DFT results

1. ScFeGa₅ (space group #123): HISS electronic density of states near the Fermi level (within about 0.2 eV) 0.296 states/eV per atom
2. Zr2Ir2SnAl (space group P-6m2): AM05 electronic density of states near the Fermi level (within about 0.2 eV) 0.599 states/eV per atom